Simulation summary

HSE06 hybrid DFT predicts that the gallium 2p3/2 core state in CuAu-type In0.5Ga0.5P has a binding energy relative to the valence band maximum of 1113.63 eV.

HSE06 hybrid DFT gives the Te 3d5/2 core level of Cd2TeSe in P-4m2 a binding energy relative to the valence band maximum of 568.70 eV.

r2SCAN meta-GGA predicts that the nitrogen 1s core state in Ca3Fe3N5 in P-1, #2 (reference: TiN, in space group 225) has a binding energy relative to the valence band maximum of 395.90 eV, a BE shift of -1.27 eV, an initial-state core-level shift of -1.26 eV and a screening contribution to the core-level shift of -0.01 eV.

HSE06 hybrid DFT gives the arsenic 3d5/2 core state in ordered In0.25Al0.75As in P-43m, #215 a binding energy relative to the valence band maximum of 39.57 eV.

r2SCAN meta-GGA predicts that the indium 3d core state in ordered In0.25Al0.75Sb in P-43m, #215 (reference: indium, in space group 139) has a binding energy relative to the valence band maximum of 443.92 eV, a BE shift of 0.02 eV, an initial-state core-level shift of -0.41 eV and a screening contribution to the core-level shift of 0.43 eV.

r2SCAN meta-GGA predicts that the nitrogen 1s core state in cubic BN (reference: TiN, in space group 225) has a binding energy relative to the valence band maximum of 396.95 eV, a BE shift of -0.22 eV, an initial-state core-level shift of -2.31 eV and a screening contribution to the core-level shift of 2.09 eV.